Simulation summary

Calculations on Ac(HF)(BF4)2F in P21/m with DFT-r2SCAN yield an elastic constant C46 of 8.2 GPa. Calculations on Bi4S5 in I4/m, no. 87 with r²SCAN+rVV10 yield a current spin polarization P (majority minus minority) of 0.00 %, an rms electron velocity at the Fermi level of 7.26 10⁵ m/s, a smallest principal value of the plasma frequency tensor of 3.82 eV, a product of bulk resistivity and electron mean free path of 17.3 10⁻¹⁶ Ω m², a resistivity–mean free path product along the most favorable axis of 10.9 10⁻¹⁶ Ω m² and a ρλ figure of merit along the least favorable axis of 24.6 10⁻¹⁶ Ω m². Calculations on GdIrCu in Imma, no. 74 with DFT-r2SCAN yield a density of states at the Fermi energy including spin-orbit interaction of 0.47 per eV per atom. Calculations on Ni7GaBi2As2 in I4/mmm, no. 139 with DFT-r2SCAN yield an absorption cross section per particle volume (C_abs/V) for a small sphere immersed in water, 400 to 700 nm of 17 μm²/μm³ and an absorption cross section per particle volume (C_abs/V) for a small sphere immersed in water, 700 to 1350 nm of 3.2 μm²/μm³. With r²SCAN+rVV10, we obtain for GaAl2Te3 in C2/m, no. 12 (at T = 300 K) a median v_g of heat-carrying phonons along the κ_max direction of 1.5 km/s and a median phonon lifetime (heat-carrying modes, κ_max direction) of 28 ps. With HSE06+SOC, we obtain for holes in BaSrGaGeN in P21/m a Seebeck coefficient at room temperature and a carrier concentration of 1e+18 cm⁻³ of 457 μV K⁻¹, a Seebeck coefficient at room temperature and a carrier concentration of 1e+19 cm⁻³ of 265 μV K⁻¹, a Seebeck coefficient at room temperature and a carrier concentration of 1e+20 cm⁻³ of 104 μV K⁻¹ and a Seebeck coefficient at room temperature and a carrier concentration of 1e+21 cm⁻³ of 12 μV K⁻¹. With DFT-r2SCAN, we obtain for Mg5ZnO6 in P-6m2, no. 187 (+2% biaxial strain parallel to (11-20), zero out-of-plane strain) a theoretical smallest valence-to-conduction band gap at the same k-point of 3.293 eV. Calculations on SrAg2SiSe3S in P1, no. 1 with r²SCAN and r²SCAN+rVV10 (remark: signs depend on the cell's orientation) yield an ionic Pockels tensor component r11^ion of -1.26 pm/V, an ionic Pockels tensor component r43^ion of 1.46 pm/V, an ionic Pockels tensor component r22^ion of -1.05 pm/V, an ionic Pockels tensor component r32^ion of 1.37 pm/V, an ionic Pockels tensor component r53^ion of 0.99 pm/V and an ionic Pockels tensor component r21^ion of 1.01 pm/V. With r²SCAN+rVV10, we obtain for SbI2F6 in P-1, no. 2 a formation energy per atom of -1.91 eV per atom. Calculations on Ti4AuZnN2 in P-6m2 with DFT-r2SCAN yield an EFG tensor eigenvalue V_zz for Zn of -10.2 ×10²¹ V/m², a quadrupole asymmetry parameter for zinc of 0.00, a magnitude of e²qQ/h at the Zn site of 30.0 MHz, a position of the highest-frequency peak in the zinc NQR spectrum of 8.99 MHz, an EFG tensor eigenvalue V_zz for N of -0.17 ×10²¹ V/m² and a quadrupole asymmetry parameter for nitrogen of 0.00. With DFT-r2SCAN, we obtain for Ti4P3 in I-43d, no. 220 a phonon cutoff frequency of 403 cm^-1, an arithmetic mean of the phonon frequencies of 256 cm^-1, a Θ_D from the first moment of the phonon DOS of 491 K, a max. phononic bandgap width of 56 cm^-1, a ZPVE of 47.6 meV atom⁻¹ and a constant-volume specific heat (Cv, 298 K) of 0.536 J g⁻¹ K⁻¹. With DFT-r2SCAN, we obtain for YbIr2Si2 in I4/mmm a L* value of 74, a CIELAB a* of 1, a b* (CIELAB color) of 7 and a chroma (C*_ab) of 7. With DFT-r2SCAN, we obtain for V2CrSi in P42/mmc, no. 131 a magnitude of e²qQ/h at the Cr site of 5.08 MHz, a position of the highest-frequency peak in the chromium NQR spectrum of 2.54 MHz, an EFG tensor eigenvalue V_zz for Si of -0.79 ×10²¹ V/m² and a quadrupole asymmetry parameter for silicon of 0.89. Calculations on Rh2TaGa in I4/mmm, no. 139 with DFT-r2SCAN yield an interband contribution to ε_2 at 3 eV of 23 and an interband contribution to ε_2 at 5 eV of 16. Calculations on Cu2NiSiO5 in C2/m (at 300 K) with r²SCAN+U yield a 50% quantile of the κ_L-weighted phonon frequency distribution for a 100 nm grain size of 70 cm^-1 and a 90% quantile of the κ_L-weighted phonon frequency distribution for a 100 nm grain size of 232 cm^-1. With r²SCAN+U+rVV10, we obtain for Pb2CrCl6 in P21/c a net magnetization of 0.00 μB/atom. With DFT-r2SCAN, we obtain for RuS3O9 in Cc, no. 9 a formation energy per atom of -1.09 eV per atom. Calculations on V2TaSn in Cmcm (-2.25% biaxial strain in the (001) plane) with DFT-HSE06 yield a lowest q = 0 optical phonon frequency ν_opt (minus sign if imaginary) of 78.61 cm^-1. Calculations on PoS in P1 with r²SCAN shifted to the HSE06 gap+SOC yield a theoretical excess of the optical onset over the energy gap of 0.43 eV, an E_onset (direct absorption, α = 10/μm) of 1.40 eV, a 589 nm absorption coefficient due to k-conserving transitions of 53 per μm and a theoretical maximum power conversion efficiency of a 0.5 μm thick solar cell from direct absorption of 16.1 %. With r²SCAN with HSE06 band edges, we obtain for a substitutional Si impurity at the Ga site (SiGa) in chalcopyrite silver gallium disulfide in I-42d, no. 122 a (+/0) thermodynamic transition level above the valence band edge of 2.22 eV and a (+/0) thermodynamic transition level below the conduction band edge of 0.03 eV. With DFT-HSE06, we obtain for the CuGaOS(001) surface in P21/c, no. 14 (5.9 Å slab) a surface electron affinity of 3.29 eV. With r²SCAN+rVV10, we obtain for rhombohedral CdCN2(11-20) with a hexagonal GaN(11-20) overlayer, coincidence cell 3 a work of separation per unit area of 0.974 J m-2, a shortest nearest-neighbor distance across the interface of 1.96 Å and a potential step due to the interface dipole of 0.773 eV. With r²SCAN+rVV10, we obtain for cotunnite (PbCl2) in Pnma a phonon cutoff frequency of 226 cm^-1, an arithmetic mean of the phonon frequencies of 117 cm^-1, a Θ_D from the first moment of the phonon DOS of 225 K, a max. phononic bandgap width of 0 cm^-1, a ZPVE of 21.8 meV atom⁻¹ and a constant-volume specific heat (Cv, 298 K) of 0.260 J g⁻¹ K⁻¹. When PbCl2 (Pnma) is measured, the Debye temperature is 148.7 K (orthorhombic, single crystal, 298 K, from elastic constants, isotropic Hill average from single-crystal elastic constants, Brillouin scattering). With DFT-PBEsol, we obtain for sodium metaantimonite in C2/c, no. 15 (remark: doubtful: it relaxed to a cell whose proportions differ from the given one's by over 8%) a conduction-band effective mass of 0.40 mₑ.